Calculated properties

| Formula | Space group | System | Method | Remark | Result |
|---|---|---|---|---|---|
| Ag2CuZn | P4mm | fixed Ir2CuZn cell | OFR2 | doubtful | average vF 10.67 10⁵ m/s |
| alpha-VIr | Cmmm | - | revTPSS | - | average vF 2.868 10⁵ m/s |
| delta-TiH2 | Fm-3m | - | r2SCAN meta-GGA | - | average vF 1.972 10⁵ m/s |
| ordered BaGa0.5Al0.5 | R3m | +1.5% isotropic strain within the (0001) plane | r2SCAN meta-GGA | doubtful | average vF 2.541 10⁵ m/s |
| hcp platinum | - | - | DFT (PBEsol) | - | average vF 3.822 10⁵ m/s; energy relative to the face-centred cubic (fcc) structure 62.24 meV/atom |
| ZnZr3 | Pmm2 | - | rev-vdW-DF2 | - | average vF 2.270 10⁵ m/s |
| BaMg3 | Fm-3m | - | DFT-LDA | doubtful | average vF 3.089 10⁵ m/s |
| WAgGa2 | P4/mmm | - | DFT-LDA | doubtful | average vF 6.260 10⁵ m/s |
| NiAu3 | I4/mmm | - | DFT (PBEsol) | - | average vF 5.596 10⁵ m/s |
| CdAg | R-3m | - | HSE06 hybrid DFT | doubtful | average vF 14.41 10⁵ m/s |
| HfTi2Ga | P4/mmm | - | TM | doubtful | average vF 2.160 10⁵ m/s |
| B11 TiAg | - | - | DFT-LDA | doubtful | average vF 3.495 10⁵ m/s |
| AuGeAs2 | C2/m | pressure: 20 GPa | DFT (PBEsol) | doubtful | average vF 10.03 10⁵ m/s |
| InMg | P4/mmm | - | HISS | doubtful | average vF 15.20 10⁵ m/s |